Computed values

With r2SCAN meta-GGA, we obtain for ordered Sn0.5Ge0.5O2 in I41md, #109 a unit cell volume (24 atoms) of 257.0 Å³.
With PBE0, we obtain for silver tetrafluoroaurate (AgAuF4) in I4/mcm, #140 a unit cell volume (24 atoms) of 378.0 Å³.
Calculations on AlInGa4Te3S3 in Cm with SCAN+rVV10 yield a unit cell volume (24 atoms) of 623.6 Å³.
With MEAM (force field), we obtain for Fe2Ni in I4/mmm, #139 a unit cell volume of 69.68 Å³ and a number of formula units Z of 2.